First-principles data

formula & space group & functional & remark & result \\
\hline
In$_{3}$Ga$_{2}$Al$_{2}$As$_{7}$ & I-4m2 & DFT-LDA & - & unit cell volume (Z = 2) 684.8 Å³ \\
KLaTe2 & R-3m & hybrid DFT (HSE06) & - & volume of the conventional unit cell (hexagonal axes) 471.5 Å³; number of atoms in the cell 12 \\
ScBi & P63/mmc & DFT (PBEsol) & - & unit cell volume 211.7 Å³; number of formula units Z 4 \\
Zn$_{4}$PoTe$_{2}$Se & I-4 & HSE06+D3 & - & unit cell volume (16 atoms) 428.6 Å³; volume per atom 26.79 Å³ \\
HfNbC$_{2}$ & P-6m2 & HISS & - & unit cell volume (Z = 1) 54.66 Å³ \\
CuCoSi & P-62m & DFT (PBEsol) & - & unit-cell volume 101.5 Å³; number of atoms in the cell 9; volume per atom 11.27 Å³ \\
LiCu3O4 & C2/m & r2SCAN+U & - & unit cell volume (Z = 2) 155.0 Å³ \\
TiTa$_{2}$Nb$_{3}$Ge$_{3}$ & R3 & MS1 & - & cell volume V (hexagonal axes) 479.5 Å³; number of formula units Z 3 \\
MnNiSe2 & R-3m & optB88-vdW & doubtful & volume of the conventional unit cell (hexagonal axes, 12 atoms) 209.3 Å³ \\
AgZn5 & Cmmm & SOGGA & - & conventional cell volume (Z = 2) 170.2 Å³; volume per atom 14.18 Å³ \\
PtGe2 & Pnnm & DFT (PBEsol) & - & unit-cell volume (Z = 2) 104.6 Å³ \\
RhPdCd$_{2}$H & P4/mmm & DFT (r2SCAN) & - & cell volume (Z = 1) 70.25 Å³; volume per atom 14.05 Å³ \\
BaAuO2 & C2/m & r2SCAN+D3(BJ)-ATM & - & cell volume V (8 atoms) 184.3 Å³ \\
SrSe$_{4}$ & C2/c & DFT (r2SCAN) & - & unit cell volume (20 atoms) 548.3 Å³; volume per atom 27.42 Å³ \\
orthorhombic LiBH$_{4}$ & - & PET-MAD (a learned potential that was trained on r2SCAN), at its own relaxed structure and not DFT's & - & unit cell volume (24 atoms) 208.1 Å³ \\
ScMn$_{2}$P$_{2}$ & I4/mmm & DFT (r2SCAN) & - & cell volume (10 atoms) 135.7 Å³ \\
FeCoPt2Ni2 & P-6m2 & SevenNet-l3i5 (machine-learned potential) & - & unit cell volume (Z = 1) 75.97 Å³ \\
Ca$_{4}$Pt & P2/m & DFT (r2SCAN) & - & cell volume V 184.6 Å³; number of formula units Z 1; volume per atom 36.92 Å³ \\
NaAuO$_{2}$ & C2/m & DFT (PBE) & - & unit cell volume 113.3 Å³; number of formula units Z 2; volume per atom 14.16 Å³ \\
Li5Hf13N16 & Pm & DFT (r2SCAN) & - & cell volume V (Z = 1) 374.7 Å³ \\
YZnPO & C2/m & MACE-MPA-0+D3(BJ) (machine-learned potential) & - & cell volume (16 atoms) 262.3 Å³ \\
MgZn$_{3}$Cd$_{2}$S$_{4}$Se$_{2}$ & P1 & DFT (r2SCAN) & - & volume of the unit cell (12 atoms) 274.5 Å³; volume per atom 22.88 Å³ \\
SrGeCO & P3m1 & PBE+D3(BJ) & - & unit cell volume 64.57 Å³; number of atoms in the cell 4 \\
KLi$_{6}$PO$_{6}$ & R-3m & DFT (PBEsol) & - & volume of the conventional unit cell (hexagonal axes, 42 atoms) 363.0 Å³ \\